compound, symmetry, functional, result
orthorhombic Ag1 Rh1 W2, "Pmm2, no. 25", HSE06, conventional cell volume (Z = 1) 60.74 Å³
rhombohedral Bi6 Hg1 Rh2, "R-3, no. 148", r2SCAN+D4, "conventional cell volume (hexagonal axes, 54 atoms) 1424 Å³; volume per atom 26.37 Å³"
trigonal Mo1 Re1 Se8 Sn2, "P3m1, no. 156", rev-vdW-DF2, unit cell volume (12 atoms) 274.2 Å³
ScBiSe3, Cm, r2SCAN+D3(BJ)-ATM, conventional cell volume 265.4 Å³; number of atoms in the cell 10; volume per atom 26.54 Å³
Sr4Pd4Sb3As, Imm2, PBEsol, unit cell volume (24 atoms) 616.4 Å³; volume per atom 25.68 Å³
monoclinic Cd2 P1 Sb3 Sn2, "C2, no. 5", r2SCAN, unit-cell volume 517.3 Å³; number of formula units Z 2
Zr2AuIn, P4/mmm, r2SCAN, unit-cell volume (4 atoms) 82.80 Å³
hexagonal Pb1 Ti3, "P63/mmc, no. 194", SevenNet-l3i5 (machine-learned potential), volume of the unit cell 149.3 Å³; number of atoms in the cell 8
tetragonal Al4 Ca2 Ge3 Li1, "P-4m2, no. 115", r2SCAN, conventional cell volume (10 atoms) 199.4 Å³; volume per atom 19.94 Å³
monoclinic Cu1 Hg2 In1 S4, "Cm, no. 8", r2SCAN, volume of the conventional unit cell 376.3 Å³; number of formula units Z 2
Cd5ZnSTe5, P3m1, Stillinger-Weber (force field), unit cell volume (12 atoms) 376.2 Å³
tetragonal Ga1 Se1 Zr1, "P4/nmm, no. 129", SCAN+rVV10, volume of the conventional unit cell (6 atoms) 114.4 Å³; volume per atom 19.07 Å³